Calculated properties

1. tetragonal ordered Ba0.5Sr0.5CuSF (space group P4mm), electrons as charge carriers: r²SCAN+SOC absolute Seebeck coefficient S(T = 900 K) at doping level N = 1e+18 cm⁻³ -614 μV/K, absolute Seebeck coefficient S(T = 900 K) at doping level N = 1e+19 cm⁻³ -416 μV/K, absolute Seebeck coefficient S(T = 900 K) at doping level N = 1e+20 cm⁻³ -222 μV/K, absolute Seebeck coefficient S(T = 900 K) at doping level N = 1e+21 cm⁻³ -68 μV/K
2. Nd3InC (space group Pm-3m), electrons: r²SCAN+SOC (remark: The undoped crystal's own electrons and holes change the coefficient by 10 μV/K or more up to 10²¹ per cm³ at 300 K, up to 10²¹ at 600 K and up to 10²¹ at 900 K, and the second set's often at heavier doping and lower temperature too. Those values, of which some even have their sign reversed, hang on the overlap, and on giving electrons and holes the same relaxation time. r2SCAN can close a real gap. In the DFT code and without spin-orbit coupling, HSE06 gives these bands no gap) absolute Seebeck coefficient S(T = 900 K) at doping level N = 1e+18 cm⁻³ 27 μV/K, absolute Seebeck coefficient S(T = 900 K) at doping level N = 1e+19 cm⁻³ 27 μV/K, absolute Seebeck coefficient S(T = 900 K) at doping level N = 1e+20 cm⁻³ 22 μV/K, absolute Seebeck coefficient S(T = 900 K) at doping level N = 1e+21 cm⁻³ -25 μV/K
3. TmMoO4Cl (space group C2/m), electrons: r²SCAN+SOC absolute Seebeck coefficient S(T = 900 K) at doping level N = 1e+18 cm⁻³ -692 μV/K, absolute Seebeck coefficient S(T = 900 K) at doping level N = 1e+19 cm⁻³ -494 μV/K, absolute Seebeck coefficient S(T = 900 K) at doping level N = 1e+20 cm⁻³ -299 μV/K, absolute Seebeck coefficient S(T = 900 K) at doping level N = 1e+21 cm⁻³ -124 μV/K
4. cation-ordered rock-salt Li3NbO4, p-type carriers: r²SCAN+SOC (remark: The holes are so heavy that they may hop rather than move in bands, which the calculation assumes) absolute Seebeck coefficient S(T = 900 K) at doping level N = 1e+18 cm⁻³ 931 μV/K, absolute Seebeck coefficient S(T = 900 K) at doping level N = 1e+19 cm⁻³ 733 μV/K, absolute Seebeck coefficient S(T = 900 K) at doping level N = 1e+20 cm⁻³ 534 μV/K, absolute Seebeck coefficient S(T = 900 K) at doping level N = 1e+21 cm⁻³ 336 μV/K
5. triclinic MoO6Sb2 (space group P-1), p-type carriers: r²SCAN+SOC absolute Seebeck coefficient S(T = 900 K) at doping level N = 1e+18 cm⁻³ 742 μV/K, absolute Seebeck coefficient S(T = 900 K) at doping level N = 1e+19 cm⁻³ 544 μV/K, absolute Seebeck coefficient S(T = 900 K) at doping level N = 1e+20 cm⁻³ 346 μV/K, absolute Seebeck coefficient S(T = 900 K) at doping level N = 1e+21 cm⁻³ 150 μV/K
6. monoclinic Ba6SeTe5 (space group C2/m), p-type carriers: r²SCAN+SOC absolute Seebeck coefficient S(T = 900 K) at doping level N = 1e+18 cm⁻³ 658 μV/K, absolute Seebeck coefficient S(T = 900 K) at doping level N = 1e+19 cm⁻³ 460 μV/K, absolute Seebeck coefficient S(T = 900 K) at doping level N = 1e+20 cm⁻³ 268 μV/K, absolute Seebeck coefficient S(T = 900 K) at doping level N = 1e+21 cm⁻³ 107 μV/K
7. tetragonal Br5CsSn2 (space group I4/mcm), p-type carriers: r²SCAN+SOC absolute Seebeck coefficient S(T = 900 K) at doping level N = 1e+18 cm⁻³ 789 μV/K, absolute Seebeck coefficient S(T = 900 K) at doping level N = 1e+19 cm⁻³ 590 μV/K, absolute Seebeck coefficient S(T = 900 K) at doping level N = 1e+20 cm⁻³ 392 μV/K, absolute Seebeck coefficient S(T = 900 K) at doping level N = 1e+21 cm⁻³ 189 μV/K
8. monoclinic Ba3N7P3 (space group P2/c), electrons as charge carriers: HSE06+SOC absolute Seebeck coefficient S(T = 900 K) at doping level N = 1e+18 cm⁻³ -751 μV/K, absolute Seebeck coefficient S(T = 900 K) at doping level N = 1e+19 cm⁻³ -553 μV/K, absolute Seebeck coefficient S(T = 900 K) at doping level N = 1e+20 cm⁻³ -354 μV/K, absolute Seebeck coefficient S(T = 900 K) at doping level N = 1e+21 cm⁻³ -155 μV/K